Crystal; Space group; Functional; Principal plasma energy ratio ħω_p,mid/ħω_p,max; Solar absorption efficiency of a flat surface [%]; Daylight transmittance at a film thickness of 200 nm [%]; Localized surface plasmon resonance quality factor −ε_1/ε_2 at 555 nm; Power reflection coefficient at 555 nm [%]; Polarised reflectance contrast ΔR at 555 nm [points]
Ga8Ge; Fmmm; r2SCAN; 0.95; 11; 0.00; 1.91; 87; 2